Q: What does r2SCAN+rVV10 with HSE06 band edges give for the cubic InP(110)/monoclinic HgCdO2(11-1) interface?
A: The hole barrier from InP into HgCdO2 is 1.35 eV and the electron barrier from HgCdO2 into InP is 0.879 eV.